DFT results

Formula & Symmetry & Theory & Lead of parallel spins by the RPA [meV per magnetic atom] & Coupling across one anion by the RPA [meV] \\
\hline
Rb2VO3 & Cmce & the RPA on the spins' coupling (on r2SCAN+U's orbitals) & -65 & -32.7 \\